DFT results

MnY2Se4 (Fd-3m, #227) was studied in r²SCAN+rVV10, where its gap slope with pressure equals -40.5 meV/GPa, its theoretical gap slope with log volume equals 2.42 eV, its theoretical least direct gap slope with log volume equals 2.42 eV, its log moment slope with log volume equals 0.07 and its hydrostatic bulk modulus equals 59.8 GPa.

Within HSE06 + spin-orbit coupling, holes in Cd2GeSiP4 (I-4, #82) is found to have a highest power factor over relaxation time (300 K) of 16 ×10¹⁰ W/(m K² s), a highest power factor over relaxation time (600 K) of 47 ×10¹⁰ W/(m K² s) and a highest power factor over relaxation time (900 K) of 71 ×10¹⁰ W/(m K² s).

Within r²SCAN+U+rVV10, WCl3 (P1, #1) (for T = 300 K) is found to have a frequency below which heat is carried (50%) of 24 cm-1 and a frequency below which heat is carried (90%) of 35 cm-1.

LuSbO4 (I4_1/amd, #141) was studied in r2SCAN meta-GGA (remark: doubtful), where its hole mass (harmonic mean over directions) equals 0.990 m_e.